DFT results

With r²SCAN+U+rVV10, we obtain for FrVCl3 [P6_3/mmc] a molecular-field ordering temperature of 491 K, an asymptotic Curie temperature of -522 K, a magnon energy bandwidth of 82 meV and a maximum spin wave speed c_max of 37 km s⁻¹.

With r²SCAN+rVV10, we obtain for Rb2TcBr6 [Fm-3m] a molecular-field ordering temperature of 25 K, an asymptotic Curie temperature of -74 K, a magnon energy bandwidth of 8.5 meV and a maximum spin wave speed c_max of 6.7 km s⁻¹.

Calculations on Ti2NbIn2 [C2/m] with r²SCAN (remark: The state that began with all its spins parallel has lost its moments, and lies 6.4 meV per spin above this order in r2SCAN, which is far less than parallel spins do in the model. So its spins don't follow the model, and none of these values can be relied on) yield a molecular-field ordering temperature of 177 K, an asymptotic Curie temperature of -74 K, a magnon energy bandwidth of 233 meV and a lowest magnon velocity of 28 km s⁻¹.

With r²SCAN, we obtain for pyrochlore Lu2Ir2O7 a molecular-field ordering temperature of 270 K and an asymptotic Curie temperature of 270 K.

Calculations on Cs2CrAs2 [Ibam] with r²SCAN yield a molecular-field ordering temperature of 1490 K, an asymptotic Curie temperature of 1490 K and a magnon energy bandwidth of 691 meV.

With r²SCAN+rVV10, we obtain for C16H18Cu3N2O18P4 [P-1] a molecular-field ordering temperature of 104 K, an asymptotic Curie temperature of -95 K, a magnon energy bandwidth of 46 meV and a maximum spin wave speed c_max of 32 km s⁻¹.

With r²SCAN, we obtain for BaCaCuO3 [C2/m] a molecular-field ordering temperature of 460 K, an asymptotic Curie temperature of -339 K, a magnon energy bandwidth of 488 meV and a maximum spin wave speed c_max of 290 km s⁻¹.

Calculations on VP2O7 [P2_1] with r²SCAN+U yield a molecular-field ordering temperature of 4.2 K and an asymptotic Curie temperature of 4.2 K.

Calculations on C8H2Mn2O6 [R-3] with r²SCAN+rVV10 yield a molecular-field ordering temperature of 103 K, an asymptotic Curie temperature of -103 K, a magnon energy bandwidth of 11 meV and a maximum spin wave speed c_max of 3.8 km s⁻¹.

With r²SCAN, we obtain for Y12Co6Te [Im-3] a molecular-field ordering temperature of 331 K and an asymptotic Curie temperature of 331 K.

With r²SCAN, we obtain for Ba4InIrO8 [Cmmm] a molecular-field ordering temperature of 22 K and an asymptotic Curie temperature of -24 K.

With r²SCAN, we obtain for V2FeRh [P4/mmm] a molecular-field ordering temperature of 1120 K and a magnon energy bandwidth of 469 meV.

With r²SCAN+U+rVV10, we obtain for cesium chromium tribromide [C2/c] a molecular-field ordering temperature of 114 K, an asymptotic Curie temperature of -120 K, a magnon energy bandwidth of 14 meV and a maximum spin wave speed c_max of 7.0 km s⁻¹.

Calculations on Rb6PaO6 [R-3] with r²SCAN yield a molecular-field ordering temperature of 108 K, an asymptotic Curie temperature of 108 K and a magnon energy bandwidth of 581 meV.

With r²SCAN, we obtain for Zr3MnRh2 [Cmmm] a molecular-field ordering temperature of 1400 K, an asymptotic Curie temperature of 1400 K and a magnon energy bandwidth of 556 meV.

Calculations on RhPd2Ag [R-3m] with r²SCAN yield a molecular-field ordering temperature of 758 K, an asymptotic Curie temperature of 710 K and a magnon energy bandwidth of 862 meV.

With r²SCAN, we obtain for Sr2MgTaO6 [Fm-3m] a molecular-field ordering temperature of 189 K, an asymptotic Curie temperature of 189 K and a magnon energy bandwidth of 957 meV.

With r²SCAN, we obtain for MoNi4Pt3 [Immm] a molecular-field ordering temperature of 351 K and an asymptotic Curie temperature of 351 K.

With r²SCAN, we obtain for Ba3ScSn2O9 [P-3m1] a molecular-field ordering temperature of 95 K, an asymptotic Curie temperature of 95 K and a magnon energy bandwidth of 623 meV.

With r²SCAN+U+rVV10, we obtain for Sn2VF6 [C2/m] a molecular-field ordering temperature of 28 K, an asymptotic Curie temperature of 25 K, a magnon energy bandwidth of 9.3 meV and a maximum spin wave speed c_max of 0.49 km s⁻¹.

Calculations on Ni6GeTe2 [I4mm] with r²SCAN yield a molecular-field ordering temperature of 30 K and an asymptotic Curie temperature of 30 K.

With r²SCAN, we obtain for LaVSe3 [Pnma] a molecular-field ordering temperature of 826 K, an asymptotic Curie temperature of 826 K and a magnon energy bandwidth of 366 meV.

Calculations on Y2Co2B2CN [P4mm] with r²SCAN yield a molecular-field ordering temperature of 283 K, an asymptotic Curie temperature of 211 K and a magnon energy bandwidth of 496 meV.

With r²SCAN, we obtain for Ba2Gd2Si4O13 [C2/c] a molecular-field ordering temperature of 3.1 K, an asymptotic Curie temperature of -2.7 K, a magnon energy bandwidth of 0.14 meV, a maximum spin wave speed c_max of 0.053 km s⁻¹ and a lowest magnon velocity of 0.01 km s⁻¹.